Simulation summary

DFT (PBEsol) gives Co5Rh (Cm) a cell volume (Z = 2) of 132.5 Å³.